Computed values

At the r2SCAN level, TlBa2NpF8 [I-4m2] shows a density of states effective mass for electrons of 5.4 m_e, an effective density of states in the conduction band at 300 K of 3.1e+20 cm⁻³, an energy offset of the next same-spin conduction band of 0.04 eV, an effective hole mass for density of states calculations of 24 m_e, a VB effective density of states at 300 K of 2.9e+21 cm⁻³ and a ΔE to next VB (same spin) of 0.03 eV.
According to r2SCAN, Ag2PuO4 [P2/m] has a density of states effective mass for electrons of 9.0 m_e, an effective density of states in the conduction band at 300 K of 6.8e+20 cm⁻³, an energy offset of the next same-spin conduction band of 0.23 eV, an energy separation to the opposite-spin conduction band minimum of 0.52 eV, a m_h of 1.5 m_e and an effective hole mass for density of states calculations of 0.97 m_e.
At the r2SCAN level, Ho(IO3)3 [P2_1/c] shows a density of states effective mass for electrons of 2.2 m_e, an effective density of states in the conduction band at 300 K of 8.2e+19 cm⁻³, a ΔE to next CB of 0.00 eV, a m_h of 6.4 m_e, an effective hole mass for density of states calculations of 5.2 m_e and a VB effective density of states at 300 K of 3e+20 cm⁻³.
According to r²SCAN+rVV10, KAuTe3 [C2/c] has a density of states effective mass for electrons of 1.9 m_e, an effective density of states in the conduction band at 300 K of 6.6e+19 cm⁻³, a ΔE to next CB of 0.07 eV, a m_h of 0.41 m_e, an effective hole mass for density of states calculations of 1.0 m_e and a VB effective density of states at 300 K of 2.5e+19 cm⁻³.
According to r²SCAN+rVV10, Rb2NiVS4 [Fddd] has a density of states effective mass for electrons of 6.6 m_e, an effective density of states in the conduction band at 300 K of 4.2e+20 cm⁻³, an energy offset of the next same-spin conduction band of 0.59 eV, a m_h of 5.4 m_e, an effective hole mass for density of states calculations of 8.7 m_e and a VB effective density of states at 300 K of 6.5e+20 cm⁻³.
According to r²SCAN+U, Cs2CoF4 [I4/mmm] has a density of states effective mass for electrons of 27 m_e, an effective density of states in the conduction band at 300 K of 3.4e+21 cm⁻³, an energy offset of the next same-spin conduction band of 0.82 eV, a m_h of 26 m_e, an effective hole mass for density of states calculations of 14 m_e and a VB effective density of states at 300 K of 1.3e+21 cm⁻³.
At the r²SCAN+rVV10 level, Na2Mg2BiAs [P4mm] shows a density of states effective mass for electrons of 0.14 m_e, an effective density of states in the conduction band at 300 K of 1.3e+18 cm⁻³, a ΔE to next CB of 0.83 eV, a m_h of 0.43 m_e, an effective hole mass for density of states calculations of 3.6 m_e and a VB effective density of states at 300 K of 1.7e+20 cm⁻³.
According to r²SCAN+rVV10, Ge(NH3)2F4 [P2_1/c] has a density of states effective mass for electrons of 0.55 m_e, an effective density of states in the conduction band at 300 K of 1e+19 cm⁻³, a ΔE to next CB of 1.63 eV, a m_h of 6.0 m_e, an effective hole mass for density of states calculations of 7.5 m_e and a VB effective density of states at 300 K of 5.2e+20 cm⁻³.
According to r2SCAN, ZnSO4 [Cmcm] has a density of states effective mass for electrons of 0.44 m_e, an effective density of states in the conduction band at 300 K of 7.3e+18 cm⁻³, a ΔE to next CB of 3.01 eV, a m_h of 1.9 m_e, an effective hole mass for density of states calculations of 1.9 m_e and a VB effective density of states at 300 K of 6.8e+19 cm⁻³.
According to r²SCAN+rVV10, C15H13Cl3EuN3O [P-1] has a density of states effective mass for electrons of 10 m_e, an effective density of states in the conduction band at 300 K of 8.1e+20 cm⁻³, an energy offset of the next same-spin conduction band of 0.01 eV, an energy separation to the opposite-spin conduction band minimum of 2.77 eV, a m_h of 3.1 m_e and an effective hole mass for density of states calculations of 3.4 m_e.
According to r2SCAN, PbAs2O6 [P6_3/mcm] has a density of states effective mass for electrons of 0.38 m_e, an effective density of states in the conduction band at 300 K of 5.9e+18 cm⁻³, a ΔE to next CB of 0.98 eV, a m_h of 0.70 m_e, an effective hole mass for density of states calculations of 1.2 m_e and a VB effective density of states at 300 K of 3.1e+19 cm⁻³.
According to r²SCAN+rVV10, C30H38N6O2 [P-1] has a density of states effective mass for electrons of 3.7 m_e, an effective density of states in the conduction band at 300 K of 1.8e+20 cm⁻³, a ΔE to next CB of 1.32 eV, a m_h of 2.6 m_e, an effective hole mass for density of states calculations of 5.7 m_e and a VB effective density of states at 300 K of 3.4e+20 cm⁻³.